Within Boltzmann equation in PET-OMat, on a structure that the potential relaxed and DFT didn't, with Mg's mass set to 50.9, MgVF4 in Pnma (temperature: 300, mass of: Mg, mass: 50.9) is found to have a mean lattice thermal conductivity at 300 K by the Boltzmann equation in a learned potential, with one element's mass changed of 7.76 W/(m K), a lattice thermal conductivity in its best direction at 300 K by the Boltzmann equation in a learned potential, with one element's mass changed of 13.56 W/(m K), a lattice thermal conductivity in its worst direction at 300 K by the Boltzmann equation in a learned potential, with one element's mass changed of 4.53 W/(m K), a ratio of the best direction's lattice thermal conductivity to the worst's at 300 K by the Boltzmann equation in a learned potential, with one element's mass changed of 2.99, a mean lattice thermal conductivity with one isotope of each element at 300 K by the Boltzmann equation in a learned potential, with one element's mass changed of 7.82 W/(m K) and a mean width of the phonons, as a share of their frequency, at 300 K by the Boltzmann equation in a learned potential, with one element's mass changed of 1.70 %.